We ran AM05 on cubic PdTe (Fm-3m) (remark: doubtful: it includes the strain energy of another functional's geometry) and found that its structural energy difference relative to the P63/mmc form is 100.8 meV/atom.